Calculated properties

Crystal	Symmetry	Functional	Remark	Result
Li2RhIn	F-43m	r2SCAN meta-GGA	-	one-dimensional rms displacement of Li atoms at 0 K 0.090 Å; one-dimensional rms displacement of Rh atoms at 0 K 0.041 Å; one-dimensional rms displacement of In atoms at 0 K 0.040 Å
TlRbK2I4	P2/m, monoclinic	TASK	doubtful	hole effective mass mh* harmonically averaged over directions 2.479 m_0
C8H13I2NO	P2_1, monoclinic	r²SCAN+rVV10	-	mean atomic volume 11.6 A^3/atom
GaBiO3	Pcca, orthorhombic	DD-RSH-CAM	-	calculated fundamental gap at the DD-RSH-CAM level 3.83 eV